First-principles data

crystal	space group	method	result
rhombohedral NiBr2	R-3m	r2SCAN+U+rVV10	√⟨u²⟩ per Cartesian component for Ni at 298 K 0.107 Å; √⟨u²⟩ per Cartesian component for Br at 298 K 0.108 Å
orthorhombic In2MoSbO8	Cmmm	r2SCAN+U	√⟨u²⟩ per Cartesian component for In at 298 K 0.062 Å; √⟨u²⟩ per Cartesian component for Mo at 298 K 0.057 Å; √⟨u²⟩ per Cartesian component for Sb at 298 K 0.055 Å; √⟨u²⟩ per Cartesian component for O at 298 K 0.077 Å
hexagonal Pt3In2	P63/mmc	DFT (r2SCAN)	√⟨u²⟩ per Cartesian component for Pt at 298 K 0.075 Å; √⟨u²⟩ per Cartesian component for In at 298 K 0.081 Å
orthorhombic Mg5In2	Ibam	DFT (r2SCAN)	√⟨u²⟩ per Cartesian component for Mg at 298 K 0.133 Å; √⟨u²⟩ per Cartesian component for In at 298 K 0.115 Å
orthorhombic Ca2Rh5B4	Fmmm	DFT (r2SCAN)	√⟨u²⟩ per Cartesian component for Ca at 298 K 0.090 Å; √⟨u²⟩ per Cartesian component for Rh at 298 K 0.064 Å; √⟨u²⟩ per Cartesian component for B at 298 K 0.079 Å
cubic Cr4GeSe8	F-43m	DFT (r2SCAN)	√⟨u²⟩ per Cartesian component for Cr at 298 K 0.092 Å; √⟨u²⟩ per Cartesian component for Ge at 298 K 0.087 Å; √⟨u²⟩ per Cartesian component for Se at 298 K 0.092 Å
orthorhombic CuZnSnO4	Imma	DFT (r2SCAN)	√⟨u²⟩ per Cartesian component for Cu at 298 K 0.075 Å; √⟨u²⟩ per Cartesian component for Zn at 298 K 0.078 Å; √⟨u²⟩ per Cartesian component for Sn at 298 K 0.062 Å; √⟨u²⟩ per Cartesian component for O at 298 K 0.076 Å
tetragonal Sr2Cu3O4Br2	I4/mmm	DFT (r2SCAN)	√⟨u²⟩ per Cartesian component for Sr at 298 K 0.098 Å; √⟨u²⟩ per Cartesian component for Cu at 298 K 0.092 Å; √⟨u²⟩ per Cartesian component for O at 298 K 0.104 Å; √⟨u²⟩ per Cartesian component for Br at 298 K 0.121 Å
orthorhombic Ca3Pd4Ge4	Immm	DFT (r2SCAN)	√⟨u²⟩ per Cartesian component for Ca at 298 K 0.106 Å; √⟨u²⟩ per Cartesian component for Pd at 298 K 0.101 Å; √⟨u²⟩ per Cartesian component for Ge at 298 K 0.097 Å
tetragonal LaRu2Ge2	I4/mmm	DFT (r2SCAN)	√⟨u²⟩ per Cartesian component for La at 298 K 0.083 Å; √⟨u²⟩ per Cartesian component for Ru at 298 K 0.067 Å; √⟨u²⟩ per Cartesian component for Ge at 298 K 0.071 Å
antiperovskite Sr3SnO	Pm-3m	r2SCAN+rVV10	√⟨u²⟩ per Cartesian component for Sr at 298 K 0.107 Å; √⟨u²⟩ per Cartesian component for Sn at 298 K 0.095 Å; √⟨u²⟩ per Cartesian component for O at 298 K 0.090 Å
Sr2CdZnO2S2	P3m1	DFT (r2SCAN)	√⟨u²⟩ per Cartesian component for Sr at 298 K 0.097 Å; √⟨u²⟩ per Cartesian component for Cd at 298 K 0.111 Å; √⟨u²⟩ per Cartesian component for Zn at 298 K 0.105 Å; √⟨u²⟩ per Cartesian component for O at 298 K 0.098 Å; √⟨u²⟩ per Cartesian component for S at 298 K 0.099 Å
Na2BeF4	P21/c	DFT (r2SCAN)	√⟨u²⟩ per Cartesian component for Na at 298 K 0.124 Å; √⟨u²⟩ per Cartesian component for Be at 298 K 0.110 Å; √⟨u²⟩ per Cartesian component for F at 298 K 0.130 Å
tetragonal ZnSnP2	P-4m2	DFT (r2SCAN)	√⟨u²⟩ per Cartesian component for Zn at 298 K 0.099 Å; √⟨u²⟩ per Cartesian component for Sn at 298 K 0.086 Å; √⟨u²⟩ per Cartesian component for P at 298 K 0.086 Å
Nb2CP MAX phase	-	DFT (r2SCAN)	√⟨u²⟩ per Cartesian component for Nb at 298 K 0.053 Å; √⟨u²⟩ per Cartesian component for C at 298 K 0.063 Å; √⟨u²⟩ per Cartesian component for P at 298 K 0.057 Å
orthorhombic MnAl2O4	Imma	r2SCAN+U	√⟨u²⟩ per Cartesian component for Mn at 298 K 0.068 Å; √⟨u²⟩ per Cartesian component for Al at 298 K 0.060 Å; √⟨u²⟩ per Cartesian component for O at 298 K 0.065 Å